Calculated properties

Formula & Symmetry & Functional & Density of states at the Fermi energy [per eV per atom] \\
\hline
Sc4Pd2Cu3 & C2/m & r2SCAN & 0.55 \\